First-principles data

| compound | symmetry | functional | ρph(300 K) along the best-conducting direction (r2SCAN) [μΩ·cm] |
|---|---|---|---|
| orthorhombic YSc2O4 | Cmcm, no. 63 | DFT (r2SCAN) | 25.93 |
| monoclinic Ti6C3O2 | C2/m, no. 12 | DFT (r2SCAN) | 24.59 |